Computed values

YMoN3 (space group Cmcm) (at 300 K) was studied in r2SCAN meta-GGA, where its median vg of heat-carrying phonons along the direction of lowest κ equals 2.5 km s⁻¹ and its κ-weighted median phonon lifetime for transport along the least conductive direction equals 15 ps. MgSeO3·2H2O (space group P21/c) (at 300 K) was studied in r2SCAN meta-GGA, where its κ-weighted median phonon speed equals 2.8 km s⁻¹. Within r²SCAN+rVV10, stibnite Sb2S3 (space group Pnma) (at 300 K) is found to have a κ-weighted median phonon group velocity for transport along the most conductive direction of 1.7 km s⁻¹ and a median relaxation time τ of the heat carriers in the direction of maximum thermal conductivity of 5.4 ps. ZnAl2SiO6 (space group C2/c) (at 600 K) was studied in r2SCAN meta-GGA, where its κ-weighted median phonon group velocity for transport along the most conductive direction equals 2.8 km s⁻¹ and its median relaxation time τ of the heat carriers in the direction of maximum thermal conductivity equals 2.9 ps. Mn2Pd3O8 (space group C2/m) (at 300 K) was studied in r²SCAN+U, where its κ-weighted median phonon group velocity for transport along the most conductive direction equals 2.7 km s⁻¹ and its median relaxation time τ of the heat carriers in the direction of maximum thermal conductivity equals 23 ps. Within r2SCAN meta-GGA, Ga(SO4)F (space group C2/c) (at 300 K) is found to have a median vg of heat-carrying phonons along the direction of lowest κ of 2.0 km s⁻¹ and a κ-weighted median phonon lifetime for transport along the least conductive direction of 4.9 ps. Within r²SCAN+rVV10, Nb3SeBr7 (space group P3m1) (at 300 K) is found to have a κ-weighted median phonon group velocity for transport along the most conductive direction of 1.9 km s⁻¹ and a median relaxation time τ of the heat carriers in the direction of maximum thermal conductivity of 19 ps. LaInO3 (space group P21/m) (at 600 K) was studied in r2SCAN meta-GGA, where its κ-weighted median phonon group velocity for transport along the most conductive direction equals 2.4 km s⁻¹ and its median relaxation time τ of the heat carriers in the direction of maximum thermal conductivity equals 6.7 ps. MnPS3 (space group R-3) (at 600 K) was studied in r²SCAN+rVV10, where its κ-weighted median phonon group velocity for transport along the most conductive direction equals 2.9 km s⁻¹ and its median relaxation time τ of the heat carriers in the direction of maximum thermal conductivity equals 5.0 ps. Within r²SCAN+rVV10, Cs2Sn2O3 (space group Pnma) (at 300 K) is found to have a median vg of heat-carrying phonons along the direction of lowest κ of 0.79 km s⁻¹ and a κ-weighted median phonon lifetime for transport along the least conductive direction of 14 ps. KV(SO4)2 (space group R-3) (at 300 K) was studied in r²SCAN+U, where its median vg of heat-carrying phonons along the direction of lowest κ equals 1.4 km s⁻¹ and its κ-weighted median phonon lifetime for transport along the least conductive direction equals 3.0 ps. PtSe2F (space group P-1) (at 300 K) was studied in r²SCAN+rVV10, where its median vg of heat-carrying phonons along the direction of lowest κ equals 0.86 km s⁻¹ and its κ-weighted median phonon lifetime for transport along the least conductive direction equals 22 ps. Within r2SCAN meta-GGA, UNCl (space group P4/nmm) (at 600 K) is found to have a κ-weighted median phonon group velocity for transport along the most conductive direction of 2.3 km s⁻¹ and a median relaxation time τ of the heat carriers in the direction of maximum thermal conductivity of 2.1 ps. Within r2SCAN meta-GGA, Sr2TiO3F2 (space group P4/nmm) (at 300 K) is found to have a median vg of heat-carrying phonons along the direction of lowest κ of 2.7 km s⁻¹ and a κ-weighted median phonon lifetime for transport along the least conductive direction of 12 ps. CaNi3(CO3)4 (space group R32) (at 300 K) was studied in r²SCAN+U, where its κ-weighted median phonon speed equals 2.9 km s⁻¹. Within r2SCAN meta-GGA, TlBS2 (space group R-3m) (at 300 K) is found to have a κ-weighted median phonon group velocity for transport along the most conductive direction of 1.2 km s⁻¹ and a median relaxation time τ of the heat carriers in the direction of maximum thermal conductivity of 2.3 ps. Within r²SCAN+rVV10, SeO2 (space group P42/mbc) (at 300 K) is found to have a median vg of heat-carrying phonons along the direction of lowest κ of 1.4 km s⁻¹ and a κ-weighted median phonon lifetime for transport along the least conductive direction of 6.2 ps. Within r2SCAN meta-GGA, Ca2ThSi8O20 (space group I422) (at 300 K) is found to have a κ-weighted median phonon speed of 2.0 km s⁻¹. Within r²SCAN+rVV10, monoclinic NbTe2 (space group C2/m) (at 600 K) is found to have a κ-weighted median phonon group velocity for transport along the most conductive direction of 1.7 km s⁻¹ and a median relaxation time τ of the heat carriers in the direction of maximum thermal conductivity of 12 ps. NiPtO4 (space group Cmmm) (at 300 K) was studied in r²SCAN+U, where its κ-weighted median phonon group velocity for transport along the most conductive direction equals 3.1 km s⁻¹ and its median relaxation time τ of the heat carriers in the direction of maximum thermal conductivity equals 22 ps. Nb3Te4 (space group P63/m) (at 600 K) was studied in r²SCAN+rVV10, where its κ-weighted median phonon group velocity for transport along the most conductive direction equals 1.7 km s⁻¹ and its median relaxation time τ of the heat carriers in the direction of maximum thermal conductivity equals 6.0 ps. Al4(P2S6)3 (space group C2) (at 300 K) was studied in r²SCAN+rVV10, where its median vg of heat-carrying phonons along the direction of lowest κ equals 2.2 km s⁻¹ and its κ-weighted median phonon lifetime for transport along the least conductive direction equals 32 ps. Within r²SCAN+rVV10, BiScSe3 (space group R3m) (at 300 K) is found to have a κ-weighted median phonon group velocity for transport along the most conductive direction of 1.4 km s⁻¹ and a median relaxation time τ of the heat carriers in the direction of maximum thermal conductivity of 15 ps. Within r²SCAN+rVV10, CaSn2O3 (space group Pnma) (at 300 K) is found to have a κ-weighted median phonon group velocity for transport along the most conductive direction of 1.8 km s⁻¹ and a median relaxation time τ of the heat carriers in the direction of maximum thermal conductivity of 19 ps. Within r2SCAN meta-GGA, BaRhAsO6 (space group P312) (at 300 K) is found to have a median vg of heat-carrying phonons along the direction of lowest κ of 2.0 km s⁻¹ and a κ-weighted median phonon lifetime for transport along the least conductive direction of 14 ps. Al5P3Se3 (space group Pmm2) (at 600 K) was studied in r2SCAN meta-GGA, where its median vg of heat-carrying phonons along the direction of lowest κ equals 1.9 km s⁻¹ and its κ-weighted median phonon lifetime for transport along the least conductive direction equals 22 ps. Within r2SCAN meta-GGA, Ca2ZnAsP (space group Cmc21) (at 600 K) is found to have a median vg of heat-carrying phonons along the direction of lowest κ of 2.1 km s⁻¹ and a κ-weighted median phonon lifetime for transport along the least conductive direction of 4.5 ps. Within r²SCAN+rVV10, Y2NBr2Cl (space group C2/m) (at 300 K) is found to have a κ-weighted median phonon group velocity for transport along the most conductive direction of 1.9 km s⁻¹ and a median relaxation time τ of the heat carriers in the direction of maximum thermal conductivity of 9.9 ps.